DFT results

Calculations on KLaS2 (potassium lanthanum sulfide) (R-3m, #166) with r²SCAN+rVV10 yield a cell volume (hexagonal axes, Z = 3) of 343.9 Å³.